{"compound": "Sr2PdO3", "space_group": "Immm", "method": "DFT (r2SCAN)", "unit-cell volume (12 atoms) [Å³]": 181.8}
{"compound": "Rb2HfCl2I4", "space_group": "C2/m", "method": "r2SCAN+D3(BJ)", "unit cell volume (18 atoms) [Å³]": 667.5}
{"compound": "BaScO3", "space_group": "Pm-3m", "method": "r2SCAN+rVV10", "unit cell volume (5 atoms) [Å³]": 72.15}
{"compound": "Ce3Rh2Si2", "space_group": "Pbcm", "method": "DFT (r2SCAN)", "cell volume [Å³]": 593.3, "number of atoms in the cell": 28}
{"compound": "arsenopyrite-type FeSbS", "method": "r2SCAN+rVV10", "volume of the unit cell (Z = 4) [Å³]": 195.2}
{"compound": "MnS", "space_group": "Cmc2_1", "method": "DFT (PBEsol)", "volume of the unit cell (8 atoms) [Å³]": 155.0}
{"compound": "NiPt4Ag3", "space_group": "P3m1", "method": "MACE-MPA-0 (machine-learned potential)", "volume of the conventional unit cell (Z = 1) [Å³]": 127.5}
{"compound": "Pb2SbNbO6", "space_group": "Amm2", "method": "MACE-MPA-0 (machine-learned potential)", "volume of the conventional unit cell [Å³]": 396.5, "number of formula units Z": 2, "volume per atom [Å³]": 19.83}